DFT results

formula & space group & system & functional & result \\
\hline
monoclinic ZrO₂ & P2₁/c & Y-Al pair (Y_{Zr}–Al_{Zr}) & PBE0 & E_b (Al_{Zr}⁻¹ + Y_{Zr}⁻¹ → (Al_{Zr}–Y_{Zr})⁻², > 0 is attractive) 0.09 eV \\
h-BN & P6₃/mmc & H-Be pair (Hᵢ–Be_{B}) & PBE0 & E_b (Be_{B}⁻¹ + Hᵢ⁺¹ → (Be_{B}–Hᵢ)⁰, > 0 is attractive) 1.86 eV; E_b (Be_{B}⁻¹ + Hᵢ⁻¹ → (Be_{B}–Hᵢ)⁻², > 0 is attractive) -0.51 eV \\